formula  symmetry  case  method  remark  zero-phonon line for electron capture in charge state 0 [eV]  Franck–Condon relaxation energy on electron trapping by the 0 charge state [eV]  mean phonon energy ħω for electron capture at q = 0 [meV]  lower bound on the electron–phonon coupling strength (Huang–Rhys S) for electron capture at defect charge 0  classical ΔE_b for nonradiative electron capture at charge 0 [eV]  emission peak energy for radiative electron capture in charge state 0 [eV]
HfZrO4  Cmmm  In on Zr's site  HSE  further charges may be stable  4.94  1.50  48  31.3  1.98  3.44